Calculated properties

Compound, Space group, Functional, Result
Al1 As1 S1 Zn1, R3m, DFT-PBEsol, "volume of the conventional unit cell (hexagonal axes, Z = 3) 252.8 Å³"
C9H7N5, P-1, rVV10, volume of the unit cell (42 atoms) 417.8 Å³
Al1 Bi2 Br1 Cl4 Se2, P-1, r2SCAN+rVV10, volume of the unit cell 554.2 Å³; number of formula units Z 2
silver tantalate (AgTaO3), R3c, DFT-HSE06, "cell volume (hexagonal axes, 30 atoms) 364.8 Å³"
Al2 O1 S7 W2, Imm2, DFT-r2SCAN, unit cell volume (24 atoms) 447.3 Å³
Br8 Cs3 Li2 Pu1, P-3m1, r2SCAN+U, volume of the conventional unit cell 541.0 Å³; number of formula units Z 1
Hf2 S1 Se5 Zr1, Cm, PET-OMAD-S+D3(BJ) (machine-learned potential), unit-cell volume (Z = 2) 399.4 Å³
B4P3N, Cm, PET-OMAD-S (machine-learned potential), unit cell volume 161.8 Å³; number of atoms in the cell 16
YTaSbO, P4/nmm, DFT-PBEsol, volume of the conventional unit cell 152.4 Å³; number of formula units Z 2
ordered BaBr1.5Cl0.5, Pn-3m, r2SCAN+rVV10, unit cell volume (12 atoms) 435.2 Å³
B1 Cl6 K3, C2/m, r2SCAN+rVV10, cell volume (Z = 4) 1158 Å³
Sb1 V1 Zr1, I4/mmm, DFT-r2SCAN, cell volume 234.1 Å³; number of atoms in the cell 12
Au2 In2 O3 S3, C2, DFT-PBE, unit cell volume (20 atoms) 379.5 Å³
Li2ScNpF8, C2, DFT-r2SCAN, conventional cell volume (Z = 2) 285.4 Å³; volume per atom 11.89 Å³
high-temperature tetragonal La2NiO4, -, MACE-MPA-0 (machine-learned potential), unit cell volume 209.4 Å³; number of atoms in the cell 14
ordered Hf0.4Zr0.6N, C2/m, DFT-PBEsol, unit cell volume 232.8 Å³; number of atoms in the cell 20; volume per atom 11.64 Å³